r2SCAN predicts that La$_{4}$Fe$_{3}$ZnSi$_{4}$ (lanthanum iron zinc silicide) in P$\bar{4}$2m (remark: the magnetic order is undecided) has a magnetization M of 0.1 μB per atom.